DFT results

Crystal	Space group	Theory	Result
CuHg2BS4	I-4	DFT (r2SCAN)	volume of the unit cell 307.2 Å³; number of atoms in the cell 16
Sr3VO4	P2/c	PET-OMat-S (machine-learned potential)	volume of the unit cell 251.0 Å³; number of formula units Z 2